{"formula": "LiLuGe2O6", "sg": "P-31c", "case": "compare: mixture", "xc": "GGA-PBEsol", "band gap in PBEsol [eV]": 4.02}